compound	space group	case	method	result
RuFeP2	P21/m	-	GGA-PBEsol	DOS within ~0.2 eV of E_F 0.446 states/eV per atom; near-E_F spin polarization -31.58 %; largest local spin magnetic moment μ_spin 0.307 μ_B
Al4 Cu1 Pt1	R3̄m, No. 166	-	optB86b-vdW	DOS within ~0.2 eV of E_F 0.348 states/eV per atom
B1 C1 Sc4	P2/m, No. 10	at the lattice parameters of Sc₄CN	HSE06 hybrid DFT	DOS within ~0.2 eV of E_F 0.595 states/eV per atom
Cu2 Fe1 Ni1	P4mm, No. 99	-	r2SCAN+SOC	DOS within ~0.2 eV of E_F 0.533 states/eV per atom; largest local spin magnetic moment μ_spin 2.934 μ_B; maximum absolute local orbital moment 0.051 μ_B